Calculated properties

V2O5 (space group P-1) was studied in AM05, where its unit-cell volume equals 186.6 Å³ and its number of atoms in the cell equals 14. Within PBE, Zn8AgV3 (space group P4/mmm, No. 123) (remark: doubtful) is found to have a unit-cell volume (Z = 1) of 174.1 Å³. InNbO2 (space group R-3m, No. 166) was studied in r²SCAN, where its unit-cell volume (hexagonal axes, 12 atoms) equals 172.7 Å³. NbWC (space group R3m, No. 160) was studied in r²SCAN, where its unit-cell volume (hexagonal axes) equals 119.0 Å³ and its number of formula units Z equals 3. Bi4GeTe7 (space group P-3m1, No. 164) was studied in r2SCAN+D4, where its unit-cell volume equals 406.4 Å³ and its number of atoms in the cell equals 12. PtIrW2 (space group Pmm2, No. 25) was studied in PBEsol, where its unit-cell volume (4 atoms) equals 59.43 Å³. Within r²SCAN, Y3SiTe6 (space group Cccm, No. 66) is found to have a unit-cell volume (Z = 8) of 2778 Å³ and a volume per atom of 34.72 Å³. PdSc3O (space group I4/mcm, No. 140) was studied in PBEsol, where its unit-cell volume equals 318.6 Å³ and its number of atoms in the cell equals 20. Co3NiAl4 (space group P3m1) was studied in rVV10, where its unit-cell volume equals 104.0 Å³, its number of atoms in the cell equals 8 and its volume per atom equals 12.99 Å³. Within LDA, Mn2Ag3Ni3 (space group P-4m2) is found to have a unit-cell volume of 103.1 Å³ and a number of atoms in the cell of 8. Within r²SCAN, ZnLaSbO (space group P4/nmm, No. 129) is found to have a unit-cell volume (Z = 2) of 171.6 Å³ and a volume per atom of 21.46 Å³. ZnCdTe2 (space group I-42d, No. 122) was studied in r²SCAN, where its unit-cell volume (16 atoms) equals 507.4 Å³.